First-principles data

Calculations on n-type carriers in PtSnSe (Pca2_1) with r²SCAN + SOC (remark: The undoped crystal's own electrons and holes change the coefficient by 10 μV/K or more up to 10¹⁸ per cm³ at 600 K and up to 10¹⁹ at 900 K, and the second set's often at heavier doping and lower temperature too. Those values hang on the gap, and on giving electrons and holes the same relaxation time. r2SCAN usually makes a gap too narrow. HSE06 gives these bands a gap of 0.67 eV) yield a maximum PF/τ at 300 K of 8.3 ×10¹⁰ W/(m K² s), a maximum PF/τ at 600 K of 28 ×10¹⁰ W/(m K² s) and a maximum PF/τ at 900 K of 55 ×10¹⁰ W/(m K² s).